According to r2SCAN, B2 ScMg (#221) has a density of electronic states g(E) within roughly 0.2 eV on either side of the Fermi level of 1.069 states/eV per atom, a mean carrier speed at the Fermi energy of 3.714 10⁵ m/s, an intraband plasma frequency ωp (isotropic average) of 4.538 eV and a direction-averaged ρλ of 10.02 10⁻¹⁶ Ω m². At the linear response in PBEsol level, Rh₂KP₂ (#139) shows an electron-phonon coupling constant λ of 0.23. At the PBE level, NaB₁₂ (#225) shows a volume of 8.1 Å3/atom. According to r2SCAN+rVV10, ZnEuCl₄ (#88) has a ρ_calc of 4.07 g cm⁻³ and a cohesive energy per atom of 3.69 eV/atom.